HSE06 hybrid DFT predicts that La3BiO6 (P2_1/m, monoclinic) has an average volume per atom of 18.4 Å³ per atom.
BLYP predicts that ZrCo7 (P-6m2, hexagonal) (with the lattice vectors of TiCo7) has a net magnetic moment μ of 0.96 μ_B/atom.
r2SCAN with spin–orbit coupling gives Sr3Te2S (I4/mmm, tetragonal) a valence-band spin splitting of 0.00 meV, a valence-band spin-splitting coefficient α of 0.00 eV Å, a conduction-band spin splitting of 0.00 meV and a conduction band spin splitting parameter αc of 0.00 eV Å.
r2SCAN+D3(BJ) predicts that C10H8N2 (P2_1/c, monoclinic) (remark: doubtful) has a direction-averaged hole mass mh (harmonic mean) of 3.989 m₀.
r2SCAN+rVV10 predicts that ordered CdTe0.25Se0.75 (R3m, rhombohedral) (absolute temperature 300 K) has a phonon frequency below which 50% of the heat is carried of 27 cm^-1 and a phonon frequency below which 90% of the heat is carried of 76 cm^-1.
SevenNet-0 (machine-learned potential) gives Sc5Bi4S (I4/mmm) a Hill-averaged shear modulus GH of 16.40 GPa, a VRH-averaged elastic modulus E of 44.95 GPa, an elastic stiffness c11 of 75.54 GPa, an elastic stiffness c12 of 63.93 GPa, an elastic stiffness c13 of 33.68 GPa and an elastic stiffness c33 of 105.8 GPa.
r2SCAN with hybrid band edges predicts that GaN covered by a-Al0.7Ti0.3O1.65 (remark: a learned potential made the glass) has a band offset VBM(GaN) − VBM(Al0.7Ti0.3O1.65) of 1.265 eV.
DFT (PBEsol) predicts that Rb2NaTlI4 (P2/m) has a lowest optical phonon frequency at Γ (imaginary shown as negative) of 22.43 cm^-1, an average high-frequency dielectric constant of 3.629 and a static refractive index n(0) averaged over directions of 1.905.
revM06 predicts that CaZrHf2O7 (C2, monoclinic) (biaxial ε∥ = -1%, (001) plane) has a theoretical band-gap energy of 7.78 eV.
r2SCAN meta-GGA gives KCuZrS3 (Cmcm) a ν of the strongest IR band of 149 cm^-1, a maximum IR mode intensity of 1348 km/mol, a summed IR intensity ΣI_IR of 3417 km/mol and a highest longitudinal-optic (LO) polar mode frequency of 336 cm^-1.
PET-MAD-S 1.6 (machine-learned potential) gives Rb2KNa3F6 (C2, monoclinic) (remark: doubtful: the cell and its end members may not have kept one structure) a ΔH_mix relative to RbNa2F3 (Immm) and RbK2F3 (Immm) of 18.54 meV/atom.
r2SCAN meta-GGA predicts that Sr3Ni4Ge4 (Immm, orthorhombic) has a real part of the relative permittivity at 633 nm of -3.5 and an Im(ε) at 633 nm of 9.9.
r2SCAN meta-GGA gives ordered Hf0.5Zr0.5Pd (Amm2, orthorhombic) a DOS at the Fermi level of 0.53 per eV per atom.
DFT (PBEsol) gives SrPd4Bi2 (P4_2/mnm, tetragonal) a B0 of 99 GPa.
r2SCAN+rVV10 predicts that NaMgSb (P4/nmm, tetragonal) (absolute temperature 300 K) has a κL,a of 3.2 W/m-K, a lattice thermal conductivity κl in the b direction of 3.2 W/m-K and a lattice part of the thermal conductivity along c of 1.9 W/m-K.
r2SCAN meta-GGA gives TaPdCu (P-6m2, hexagonal) a resistivity–mean free path product along the worst axis of 9.11 ×10⁻¹⁶ Ω m².